Ac2CuSbSe5 (space group Pnma)
functional: derived from perturbation theory for the dielectric response (r2SCAN)
mean Born dynamical charge on Sb: 5.04 e
refractive index for light polarised along the slowest principal axis: 3.46